Calculated properties

monoclinic InGa2Te2Se [Cm], +3% equibiaxial strain in (001)
functional: r2SCAN+D3(BJ)
longest distance from Se to its first shell of neighbours: 2.681 Å
strain normal to the (001) plane: -1.511 %

monoclinic SiSe2 [P2_1/c], ε_[010] = -1%, uniaxial
functional: HSE06 hybrid DFT
longest distance from Se to its first shell of neighbours: 2.298 Å
mean transverse strain: 0.364 %